Calculated properties

Crystal; Space group; Case; expt.; Functional; Remark; Result
antiperovskite Fe3MnN; -; -; -; DFT (LDA); -; "density of states within about 0.2 eV of the Fermi level 1.085 states/eV per atom; spin polarisation near the Fermi level -12.36 %; largest spin moment on one atom 3.715 μB"
L21 InRh2Hf; -; -; -; MS2; -; "density of states within about 0.2 eV of the Fermi level 0.838 states/eV per atom; mean Fermi velocity 3.311 10⁵ m/s"
MoVC; #119; -; -; DFT-r2SCAN; -; "density of states within about 0.2 eV of the Fermi level 0.702 states/eV per atom; Drude plasma energy (mean over directions) 3.771 eV; Drude plasma energy (in the basal plane) 4.381 eV; resistivity times mean free path, ρλ (mean over directions) 11.35 10⁻¹⁶ Ω m²; resistivity times mean free path, ρλ (in the basal plane) 8.482 10⁻¹⁶ Ω m²; resistivity times mean free path, ρλ (along c) 35.02 10⁻¹⁶ Ω m²"
Sn2Ag; #225; -; -; DFT-PBEsol; doubtful; "density of states within about 0.2 eV of the Fermi level 0.534 states/eV per atom; mean Fermi velocity 10.21 10⁵ m/s"
Al3Ag; #139; -; -; AM05; -; "density of states within about 0.2 eV of the Fermi level 0.330 states/eV per atom; mean Fermi velocity 13.25 10⁵ m/s"
TiMoN2; #160; -; -; DFT-PBE; -; "density of states within about 0.2 eV of the Fermi level 0.561 states/eV per atom; mean Fermi velocity 3.169 10⁵ m/s"
α-Pt2Si; -; under 8 GPa pressure; -; DFT-PBE; -; "density of states within about 0.2 eV of the Fermi level 0.253 states/eV per atom; mean Fermi velocity 10.34 10⁵ m/s; Drude plasma energy (mean over directions) 7.196 eV; Drude plasma energy (in the basal plane) 6.025 eV; Drude plasma energy (along c) 9.096 eV; resistivity times mean free path, ρλ (mean over directions) 10.81 10⁻¹⁶ Ω m²"
cubic TaC; -; -; shear modulus 221 GPa, Young's modulus 560 GPa, C11 550 GPa (B1, single crystal, neutron data), C12 150 GPa (B1, single crystal, neutron data); DFT-PBE; -; "density of states within about 0.2 eV of the Fermi level 0.321 states/eV per atom; mean Fermi velocity 9.432 10⁵ m/s; shear modulus (Hill average) 218.8 GPa; Young's modulus (Hill average) 536.5 GPa; elastic constant C11 720.4 GPa; elastic constant C12 129.7 GPa"
NbWCSi; #156; -; -; DFT (LDA); -; "density of states within about 0.2 eV of the Fermi level 0.664 states/eV per atom; mean Fermi velocity 2.959 10⁵ m/s"
AuScGe; #186; -3% biaxial strain parallel to (0001); -; AM05; doubtful; density of states within about 0.2 eV of the Fermi level 0.189 states/eV per atom
B2 CuSc; -; with the lattice vectors of ScPt; -; DFT-PBE; -; density of states within about 0.2 eV of the Fermi level 0.689 states/eV per atom
ZnCu; P63/mmc; -; -; PBE+SOC; -; density of states within about 0.2 eV of the Fermi level 0.306 states/eV per atom
MoWSi; #216; -; -; RPBE; -; "density of states within about 0.2 eV of the Fermi level 0.731 states/eV per atom; mean Fermi velocity 4.996 10⁵ m/s"
ordered Zr0.25Ti0.75N; #221; -; -; DFT-PBE; -; density of states within about 0.2 eV of the Fermi level 0.417 states/eV per atom
LuAg; Pm-3m; -; -; PBE+D3(BJ); -; "density of states within about 0.2 eV of the Fermi level 0.542 states/eV per atom; mean Fermi velocity 6.174 10⁵ m/s; Drude plasma energy (mean over directions) 5.298 eV; resistivity times mean free path, ρλ (mean over directions) 12.17 10⁻¹⁶ Ω m²"
Bi2Cs; #227; -; -; optB88-vdW; doubtful; density of states within about 0.2 eV of the Fermi level 0.359 states/eV per atom
MoHfN2; #187; -; -; DFT-r2SCAN; -; "density of states within about 0.2 eV of the Fermi level 0.549 states/eV per atom; mean Fermi velocity 2.640 10⁵ m/s; shear modulus (Hill average) 137.4 GPa; Young's modulus (Hill average) 358.1 GPa; elastic constant C11 497.1 GPa; elastic constant C12 198.5 GPa"
CuCrTe2; #123; -; -; DFT-r2SCAN; doubtful; "density of states within about 0.2 eV of the Fermi level 0.472 states/eV per atom; mean Fermi velocity 6.948 10⁵ m/s"
SnAgAu2; #187; -; -; DFT-PBE; -; "density of states within about 0.2 eV of the Fermi level 0.518 states/eV per atom; mean Fermi velocity 7.587 10⁵ m/s"
Li2PdSb; F-43m; -; -; DFT (LDA); -; "density of states within about 0.2 eV of the Fermi level 0.301 states/eV per atom; mean Fermi velocity 8.266 10⁵ m/s; shear modulus (Hill average) 33.55 GPa; Young's modulus (Hill average) 88.72 GPa; elastic constant C11 100.3 GPa; elastic constant C12 74.74 GPa"
Rh3MnB2C2; #187; under uniaxial strain of +2.4% in the [0001] direction; -; DFT (LDA); -; "density of states within about 0.2 eV of the Fermi level 0.287 states/eV per atom; energy relative to the unstrained cell 1.664 meV/atom; uniaxial stress, positive in tension 2.563 GPa"
B2 ZnNi; -; with the lattice vectors of NiAl; -; DFT-r2SCAN; -; "density of states within about 0.2 eV of the Fermi level 0.431 states/eV per atom; mean Fermi velocity 5.457 10⁵ m/s; spin polarisation near the Fermi level 5.93 %; largest spin moment on one atom 0.195 μB"
(11-20)-oriented Nb3CN2 surface; #187; thickness t = 4.5 Å; -; DFT-PBE; -; density of states within about 0.2 eV of the Fermi level 0.853 states/eV per atom
IrCoSi4; #123; with the lattice vectors of CoNiSi4; -; optB88-vdW; -; density of states within about 0.2 eV of the Fermi level 0.342 states/eV per atom
rock-salt NbC; -; -; -; WC; -; "density of states within about 0.2 eV of the Fermi level 0.362 states/eV per atom; mean Fermi velocity 8.177 10⁵ m/s; Drude plasma energy (mean over directions) 7.581 eV; resistivity times mean free path, ρλ (mean over directions) 7.064 10⁻¹⁶ Ω m²"
(001)-oriented NbTi2N3 surface; #139; thickness t = 6.4 Å; -; LDA (VWN); -; density of states within about 0.2 eV of the Fermi level 0.366 states/eV per atom
Zr3TiN4; Cmmm; -; -; DFT-PBE; -; density of states within about 0.2 eV of the Fermi level 0.407 states/eV per atom
fluorite-type Al2Pt; #225; +1.6% biaxial strain parallel to (110); -; WC; -; "density of states within about 0.2 eV of the Fermi level 0.395 states/eV per atom; mean Fermi velocity 9.789 10⁵ m/s"
B1 ScSe; -; under uniaxial strain of -0.75% in the [110] direction; -; DFT-r2SCAN; -; "density of states within about 0.2 eV of the Fermi level 0.599 states/eV per atom; mean Fermi velocity 6.642 10⁵ m/s; Drude plasma energy (mean over directions) 6.010 eV; resistivity times mean free path, ρλ (mean over directions) 9.589 10⁻¹⁶ Ω m²; energy relative to the unstrained cell 0.348 meV/atom; uniaxial stress, positive in tension -0.694 GPa"
(100)-oriented Ti2CSi surface; #11; thickness t = 9.3 Å; -; DFT-PBE; -; density of states within about 0.2 eV of the Fermi level 0.774 states/eV per atom
SiC; #194; -; -; WC; -; "density of states within about 0.2 eV of the Fermi level 0.130 states/eV per atom; energy relative to the P63mc structure 732.6 meV/atom"
Al2IrRh; #123; with the lattice vectors of RhNiAl2; -; DFT (LDA); -; "density of states within about 0.2 eV of the Fermi level 0.228 states/eV per atom; mean Fermi velocity 4.861 10⁵ m/s"